crystal, symmetry, functional, predicted 5d → 4f emission energy E_em of Eu²⁺ [eV]
Ca5Si2N6, C2/c, "an estimate of Eu²⁺'s light (r2SCAN+U ΔSCF and a learned potential's force constants, scaled to measurement)", 0.87
CaCN2, Pnma, "an estimate of Eu²⁺'s light (r2SCAN+U ΔSCF and a learned potential's force constants, scaled to measurement)", 2.40
Sr3PO4N, C2/m, "an estimate of Eu²⁺'s light (r2SCAN+U ΔSCF and a learned potential's force constants, scaled to measurement)", 2.02
α-Sr3(PO4)2, R-3m, "an estimate of Eu²⁺'s light (r2SCAN+U ΔSCF and a learned potential's force constants, scaled to measurement)", 2.91
SrBr2, Pbca, "an estimate of Eu²⁺'s light (r2SCAN+U ΔSCF and a learned potential's force constants, scaled to measurement)", 3.00